Calculated properties

crystal  space group  case  method  median vg of heat-carrying phonons along the direction of lowest κ [km/s]  median τ of heat-carrying phonons along the direction of lowest κ [ps]
orthorhombic barium metatantalate (BaTa2O6)  Pbam  temperature: 300 K  r²SCAN  1.7  8.7